HSE06 run on 1T'-tungsten telluride in P21/m finished: calculated Eg^SOC = 0.00 eV [experiment: WTe2 (1T'): band gap = 0.06 eV (monolayer, film, epitaxial, approximate, spin-orbit gap, STS and ARPES)]